First-principles data

DFT-LDA predicts that hexagonal intermetallic Cu3Sn (P63/mmc) has a volume of the conventional unit cell (Z = 2) of 107.9 Å³.